First-principles data

With r2SCAN meta-GGA, we obtain for Mo2O5Tl [C2/m, monoclinic] a formation energy of -1.79 eV per atom. With BEEF-vdW, we obtain for Ag5In [R32, rhombohedral] a formation energy of -0.02 eV per atom.